Computed values

Crystal & Space group & System & Theory & E_f [eV/atom] \\
\hline
L10 PdCd & - & - & r2SCAN & -0.46 \\
Mn0.75Co0.25Pt3 & Pm-3m & randomly mixed alloy & r2SCAN & -0.41 \\
Ag3O2(CO3)2 & P21/c & - & r2SCAN & -0.70 \\
ScRhNiCu & F-43m & - & r2SCAN & -0.40 \\
K2LuInO4 & P2/m & - & r2SCAN & -2.40 \\
C16H36Ag2N4O5 & C2 & - & r2SCAN+rVV10 & -0.33 \\
Pb3TiO6 & Cmc21 & - & r2SCAN+rVV10 & -1.76 \\
InSiSe3 & C2/m & - & r2SCAN+rVV10 & -0.47 \\
GeAs4STe6 & P-3m1 & - & BEEF-vdW & -0.01 \\
In2Ge & P-3m1 & - & PBEsol & 0.05 \\
Ta2W2VC5 & I4/mmm & - & PBEsol & -0.31 \\
AlZr4In5 & P4/mmm & - & r2SCAN & -0.28 \\
InGa2BAs4 & Pm & - & HSE06 & -0.15 \\
HfSbSiSe6 & P-31m & - & r2SCAN+rVV10 & -0.63 \\
InPS4 & I-4 & - & r2SCAN+D3 & -0.50 \\
Ta2Ni3Rh3 & Pmmm & - & r2SCAN & -0.50 \\